When GeSiO4 in P21 is calculated with SevenNet-l3i5 (machine-learned potential), the unit cell volume (12 atoms) is 186.4 Å³. When Al6AsN5 in P31m is calculated with PET-OMat-S+D3(BJ) (machine-learned potential), the unit cell volume (12 atoms) is 142.6 Å³. When CrAsTe$_3$ in P3m1 is calculated with r2SCAN+rVV10, the volume of the unit cell (Z = 1) is 135.1 Å³. We ran PET-OMAD-S (machine-learned potential) on KSr$_2$AsI$_2$ in P$\bar{6}$m2 and found that its unit cell volume (Z = 1) is 220.4 Å³. We ran RPBE on pyrochlore Y$_2$Ti$_2$O$_7$ and found that its conventional cell volume (88 atoms) is 1074 Å³. When MgCdZn2Te4 in I-4m2 is calculated with r2SCAN, the volume of the conventional unit cell is 408.8 Å³ and the number of atoms in the cell is 16. We ran PW91 on IrNi$_2$Cu in Pmmm and found that its conventional cell volume is 48.54 Å³ and its number of atoms in the cell is 4. We ran HSE06 on Pb$_2$NbO$_2$(SeO$_3$)$_2$Cl in P2$_1$ and found that its volume of the conventional unit cell (28 atoms) is 483.6 Å³. We ran r2SCAN+D3(BJ)-ATM on LaTiTaO$_6$ in P$\bar{3}$1c and found that its unit cell volume (18 atoms) is 241.9 Å³ and its volume per atom is 13.44 Å³. When CuAg$_3$Al$_3$ in R3m is calculated with r2SCAN, the cell volume (hexagonal axes) is 331.0 Å³ and the number of formula units Z is 3. When cubic double perovskite Sr$_2$NiWO$_6$ is calculated with r2SCAN, the cell volume V (Z = 4) is 492.0 Å³ and the volume per atom is 12.30 Å³. When antiperovskite Y$_3$TlC in Pm$\bar{3}$m is calculated with PBEsol, the unit cell volume is 114.8 Å³, the number of formula units Z is 1 and the volume per atom is 22.96 Å³. We ran vdW-DF3-opt2 on Tl3TaS4 in I-43m and found that its volume of the conventional unit cell is 450.4 Å³ and its number of formula units Z is 2. We ran PET-OMat-S (machine-learned potential) on In$_2$AsAlN$_4$ in Pm and found that its unit cell volume (Z = 1) is 116.6 Å³. We ran PBEsol on FeIr$_2$Pd in R$\bar{3}$m and found that its cell volume (hexagonal axes, 12 atoms) is 161.5 Å³. When Bi$_3$SbS$_3$Te$_3$ in Cm is calculated with PET-MAD-S 1.6+D3(BJ) (machine-learned potential), the conventional cell volume is 602.9 Å³ and the number of formula units Z is 2. We ran PBEsol on Pd$_9$AgAu$_2$ in P$\bar{3}$m1 and found that its unit cell volume is 181.1 Å³ and its number of atoms in the cell is 12. We ran r2SCAN+rVV10 on TlHgAlCl4 in C2/m and found that its unit cell volume (Z = 4) is 946.4 Å³. We ran PBEsol on TaMo2CN2 in Cm and found that its unit cell volume is 122.9 Å³, its number of atoms in the cell is 12 and its volume per atom is 10.25 Å³. We ran r2SCAN on Y$_6$C$_2$N in C2/m and found that its cell volume V (Z = 2) is 402.7 Å³. We ran r2SCAN on BaMgO2 in Cmcm and found that its unit-cell volume (16 atoms) is 251.8 Å³. When Ag5Li3 in P4/mmm is calculated with PBEsol, the cell volume V (Z = 1) is 136.4 Å³. We ran r2SCAN on Y$_4$TeS$_5$ in C2/m and found that its unit cell volume is 554.4 Å³, its number of formula units Z is 2 and its volume per atom is 27.72 Å³. When Rb$_2$PbGeO$_4$ in C2 is calculated with PBEsol, the unit cell volume is 339.7 Å³ and the number of atoms in the cell is 16.